Simulation summary

Formula; Space group; Method; Remark; Result
LiIn3P2S2; P-4m2; r²SCAN+rVV10; -; "cell volume V 191.4 Å³; number of atoms in the cell 8"
PdSi4; Ccce; MACE-MPA-0 (machine-learned potential); doubtful: it relaxed to a cell whose proportions differ from the given one's by over 8%; "unit cell volume 309.6 Å³; number of atoms in the cell 20"
CaLaAl; R-3m; r²SCAN; -; volume of the unit cell (hexagonal axes, 18 atoms) 561.1 Å³
Zr2Ge; I4/mcm; LDA; -; unit-cell volume (12 atoms) 227.5 Å³
Nb3VC2N2; R-3m; r²SCAN; -; "unit cell volume (hexagonal axes) 251.7 Å³; number of formula units Z 3"
AlSn3Sb3; P-3m1; r²SCAN+rVV10; -; unit cell volume (28 atoms) 841.7 Å³
Ni3Cu; I4/mmm; GGA-PBE; -; volume of the unit cell (Z = 2) 88.99 Å³
Pd7Ag6; R-3m; r²SCAN; -; "unit cell volume (hexagonal axes) 649.7 Å³; number of atoms in the cell 39; volume per atom 16.66 Å³"
CsTlHfO3; I4mm; r²SCAN; -; "unit-cell volume 269.3 Å³; number of atoms in the cell 12"
Al8Te2Se3S3; Cm; rev-vdW-DF2; -; "cell volume 814.2 Å³; number of formula units Z 2; volume per atom 25.44 Å³"
Hf(AsO4)Cl; P-1; r²SCAN; -; unit cell volume (14 atoms) 237.3 Å³
La2Se3; P21/m; PET-OMAD-S (machine-learned potential); -; "unit-cell volume 319.8 Å³; number of formula units Z 2; volume per atom 31.98 Å³"
CdBe4Te5; I-4m2; r²SCAN; -; "unit cell volume 497.6 Å³; number of atoms in the cell 20"
Sb2Se3; R-3m; HSE06+D3; -; unit-cell volume (hexagonal axes, 15 atoms) 381.4 Å³
InAlSiS4; I222; r²SCAN; -; "cell volume V 360.9 Å³; number of atoms in the cell 14"
TaWMo3P5; P3m1; PET-MAD-S 1.6 (machine-learned potential); -; "conventional cell volume 147.0 Å³; number of atoms in the cell 10"